Simulation summary

Formula	Symmetry	System	Theory	Remark	Result
YGe$_3$(010)/cubic ZnS(110) Schottky contact	-	-	r²SCAN+rVV10 with HSE06 band edges	this method failed a lab check: a barrier's change between two metals on one substrate	electron barrier 1.25 eV; hole barrier 2.15 eV
MgPtAs	No. 216	-	r2SCAN	-	states at the Fermi level per eV per atom of its element (Pt 5d) 0.37; states at the Fermi level per eV per atom of its element (As 4s) 0.020; states at the Fermi level per eV per atom of its element (As 4p) 0.69
SrPdF$_4$	No. 140	electrons as charge carriers	r²SCAN+SOC	-	Seebeck coefficient at 300 K (doping 1e+18 per cm³) -658 μV/K; Seebeck coefficient at 300 K (doping 1e+19 per cm³) -460 μV/K; Seebeck coefficient at 300 K (doping 1e+20 per cm³) -267 μV/K; Seebeck coefficient at 300 K (doping 1e+21 per cm³) -109 μV/K
ordered Mg$_{0.75}$Zn$_{0.25}$O(010) slab	No. 8	8.2 Å film	LDA	doubtful: it includes the strain energy of another functional's geometry	surface energy 1.56 J/m²